Computed values

pyrochlore cadmium pyroantimonate
functional: DFT-r2SCAN
phonon free energy F$_{ph}$(50 K): 65 meV/atom
phonon free energy F$_{ph}$(100 K): 63 meV/atom
phonon free energy F$_{ph}$(200 K): 53 meV/atom
phonon free energy F$_{ph}$(298 K): 35 meV/atom
phonon free energy F$_{ph}$(600 K): -55 meV/atom
phonon free energy F$_{ph}$(1000 K): -231 meV/atom

Al4SbAs3 (space group P-43m)
functional: r²SCAN+rVV10
phonon free energy F$_{ph}$(50 K): 42 meV/atom
phonon free energy F$_{ph}$(100 K): 39 meV/atom
phonon free energy F$_{ph}$(200 K): 24 meV/atom
phonon free energy F$_{ph}$(298 K): 0.0 meV/atom
phonon free energy F$_{ph}$(600 K): -117 meV/atom
phonon free energy F$_{ph}$(1000 K): -329 meV/atom

AgBiSe$_{3}$ (space group Cmcm)
functional: r²SCAN+rVV10
phonon free energy F$_{ph}$(50 K): 16 meV/atom
phonon free energy F$_{ph}$(100 K): 7 meV/atom
phonon free energy F$_{ph}$(200 K): -25 meV/atom
phonon free energy F$_{ph}$(298 K): -70 meV/atom
phonon free energy F$_{ph}$(600 K): -250 meV/atom
phonon free energy F$_{ph}$(1000 K): -549 meV/atom

C$_{5}$H$_{7}$CdCl$_{2}$N$_{3}$O$_{3}$ (space group P$\bar{1}$)
functional: r²SCAN+rVV10
phonon free energy F$_{ph}$(50 K): 178 meV/atom
phonon free energy F$_{ph}$(100 K): 177 meV/atom
phonon free energy F$_{ph}$(200 K): 168 meV/atom
phonon free energy F$_{ph}$(298 K): 156 meV/atom
phonon free energy F$_{ph}$(600 K): 93 meV/atom
phonon free energy F$_{ph}$(1000 K): -30 meV/atom

Ba$_{2}$GeSe$_{2}$S$_{2}$ (space group P2$_{1}$/m)
functional: r²SCAN+rVV10
phonon free energy F$_{ph}$(50 K): 27 meV/atom
phonon free energy F$_{ph}$(100 K): 22 meV/atom
phonon free energy F$_{ph}$(200 K): -3 meV/atom
phonon free energy F$_{ph}$(298 K): -38 meV/atom
phonon free energy F$_{ph}$(600 K): -188 meV/atom
phonon free energy F$_{ph}$(1000 K): -446 meV/atom

FeCo$_{2}$B (space group Pnma)
functional: DFT-r2SCAN
phonon free energy F$_{ph}$(50 K): 54 meV/atom
phonon free energy F$_{ph}$(100 K): 53 meV/atom
phonon free energy F$_{ph}$(200 K): 43 meV/atom
phonon free energy F$_{ph}$(298 K): 25 meV/atom
phonon free energy F$_{ph}$(600 K): -71 meV/atom
phonon free energy F$_{ph}$(1000 K): -255 meV/atom

ordered Mg$_{0.4}$Cd$_{0.2}$Zn$_{0.4}$Te (space group I$\bar{4}$m2)
functional: r²SCAN+rVV10
phonon free energy F$_{ph}$(50 K): 24 meV/atom
phonon free energy F$_{ph}$(100 K): 17 meV/atom
phonon free energy F$_{ph}$(200 K): -9 meV/atom
phonon free energy F$_{ph}$(298 K): -46 meV/atom
phonon free energy F$_{ph}$(600 K): -204 meV/atom
phonon free energy F$_{ph}$(1000 K): -473 meV/atom

AlSe (aluminium monoselenide) (space group P$\bar{6}$m2)
functional: r²SCAN+rVV10
phonon free energy F$_{ph}$(50 K): 40 meV/atom
phonon free energy F$_{ph}$(100 K): 36 meV/atom
phonon free energy F$_{ph}$(200 K): 19 meV/atom
phonon free energy F$_{ph}$(298 K): -8 meV/atom
phonon free energy F$_{ph}$(600 K): -131 meV/atom
phonon free energy F$_{ph}$(1000 K): -353 meV/atom

LaSbO$_{4}$ (lanthanum orthoantimonate) (space group P2$_{1}$/c)
functional: DFT-r2SCAN
phonon free energy F$_{ph}$(50 K): 64 meV/atom
phonon free energy F$_{ph}$(100 K): 62 meV/atom
phonon free energy F$_{ph}$(200 K): 51 meV/atom
phonon free energy F$_{ph}$(298 K): 33 meV/atom
phonon free energy F$_{ph}$(600 K): -59 meV/atom
phonon free energy F$_{ph}$(1000 K): -237 meV/atom

antifluorite dilithium selenide
functional: DFT-r2SCAN
phonon free energy F$_{ph}$(50 K): 47 meV/atom
phonon free energy F$_{ph}$(100 K): 45 meV/atom
phonon free energy F$_{ph}$(200 K): 32 meV/atom
phonon free energy F$_{ph}$(298 K): 11 meV/atom
phonon free energy F$_{ph}$(600 K): -95 meV/atom
phonon free energy F$_{ph}$(1000 K): -293 meV/atom

Sr$_{5}$Ir$_{3}$O$_{12}$ (space group P$\bar{6}$2m)
functional: DFT-r2SCAN
phonon free energy F$_{ph}$(50 K): 59 meV/atom
phonon free energy F$_{ph}$(100 K): 57 meV/atom
phonon free energy F$_{ph}$(200 K): 47 meV/atom
phonon free energy F$_{ph}$(298 K): 29 meV/atom
phonon free energy F$_{ph}$(600 K): -65 meV/atom
phonon free energy F$_{ph}$(1000 K): -245 meV/atom

CrNbSe4S (space group P21/m)
functional: r²SCAN+rVV10
phonon free energy F$_{ph}$(50 K): 34 meV/atom
phonon free energy F$_{ph}$(100 K): 31 meV/atom
phonon free energy F$_{ph}$(200 K): 14 meV/atom
phonon free energy F$_{ph}$(298 K): -14 meV/atom
phonon free energy F$_{ph}$(600 K): -140 meV/atom
phonon free energy F$_{ph}$(1000 K): -368 meV/atom

CaAgAs (space group Pnma)
functional: DFT-r2SCAN
phonon free energy F$_{ph}$(50 K): 24 meV/atom
phonon free energy F$_{ph}$(100 K): 18 meV/atom
phonon free energy F$_{ph}$(200 K): -5 meV/atom
phonon free energy F$_{ph}$(298 K): -41 meV/atom
phonon free energy F$_{ph}$(600 K): -193 meV/atom
phonon free energy F$_{ph}$(1000 K): -454 meV/atom

SrMnTeO$_{6}$ (space group P312)
functional: r²SCAN+U
phonon free energy F$_{ph}$(50 K): 73 meV/atom
phonon free energy F$_{ph}$(100 K): 72 meV/atom
phonon free energy F$_{ph}$(200 K): 63 meV/atom
phonon free energy F$_{ph}$(298 K): 48 meV/atom
phonon free energy F$_{ph}$(600 K): -32 meV/atom
phonon free energy F$_{ph}$(1000 K): -193 meV/atom

Ca$_{2}$HfSnO$_{6}$ (space group P2$_{1}$/c)
functional: DFT-r2SCAN
phonon free energy F$_{ph}$(50 K): 62 meV/atom
phonon free energy F$_{ph}$(100 K): 60 meV/atom
phonon free energy F$_{ph}$(200 K): 51 meV/atom
phonon free energy F$_{ph}$(298 K): 34 meV/atom
phonon free energy F$_{ph}$(600 K): -56 meV/atom
phonon free energy F$_{ph}$(1000 K): -230 meV/atom

zincospiroffite (Zn$_{2}$Te$_{3}$O$_{8}$)
functional: DFT-r2SCAN
phonon free energy F$_{ph}$(50 K): 61 meV/atom
phonon free energy F$_{ph}$(100 K): 58 meV/atom
phonon free energy F$_{ph}$(200 K): 46 meV/atom
phonon free energy F$_{ph}$(298 K): 26 meV/atom
phonon free energy F$_{ph}$(600 K): -72 meV/atom
phonon free energy F$_{ph}$(1000 K): -258 meV/atom

Ag$_{3}$Mg$_{2}$PtO$_{6}$ (space group C2/m)
functional: DFT-r2SCAN
phonon free energy F$_{ph}$(50 K): 63 meV/atom
phonon free energy F$_{ph}$(100 K): 61 meV/atom
phonon free energy F$_{ph}$(200 K): 50 meV/atom
phonon free energy F$_{ph}$(298 K): 31 meV/atom
phonon free energy F$_{ph}$(600 K): -62 meV/atom
phonon free energy F$_{ph}$(1000 K): -241 meV/atom